## Ba₂SnS₄ (barium tin sulfide) (No. 40)
r²SCAN results
electron effective mass: 0.56 mₑ

## Rb₅NaF₆ (rubidium sodium fluoride) (No. 12)
r²SCAN results
electron effective mass: 0.50 mₑ

## CdAg₂TiS₄ (cadmium silver titanium sulfide) (No. 82)
r2SCAN+D3(BJ)-ATM results
electron effective mass: 0.79 mₑ

## europium(III) fluoride (EuF₃) (No. 164)
r²SCAN results
electron effective mass: 8.20 mₑ

## CsRbLi2SSe (Amm2)
BLYP+D3 results
electron effective mass: 0.35 mₑ

## AuCuCs₂Cl₂Br₄ (No. 139), -3% [100] uniaxial strain
r²SCAN results
electron effective mass: 0.24 mₑ

## AgRb₂GaF₆ (silver rubidium gallium fluoride) (No. 164)
TASK results
electron effective mass: 0.81 mₑ

## In₂Zn₃Mg₃N₂S₆ (No. 29), carriers: electrons
HSE06 with spin-orbit coupling where it matters, over all directions results
electron effective mass: 0.31 mₑ

## Li2TeI6 (R-3)
HSE06+D3 results
electron effective mass: 1.23 mₑ

## aluminum tantalate (AlTaO₄) (No. 88)
r²SCAN results
electron effective mass: 2.50 mₑ

## ordered SbTe₀.₅S₂.₅ (No. 63)
r2SCAN+rVV10 results
electron effective mass: 0.14 mₑ

## Dy₂₁Cs₆S₃₄Cl (No. 12)
r2SCAN+rVV10 results
electron effective mass: 0.63 mₑ